Computed values

1. C18H32O22Y2 in P-1: r2SCAN+rVV10 electron effective mass m_e* at 22° to [1−10] 2.8 m_0, electron effective mass m_e* at 21° to [110] 13 m_0
2. Sr16GeV7O32 in P-1: r2SCAN+U formation enthalpy -3.0 eV/atom
3. Cu2CdSiS4 in P-1: r2SCAN+rVV10 net spin moment 0.0 μ_B/atom
4. Ca-La-Al compound Ca2LaAl in P4mm: DFT-r2SCAN Al NQCC (absolute value) 3.96 MHz, highest pure quadrupole resonance frequency of aluminum 1.19 MHz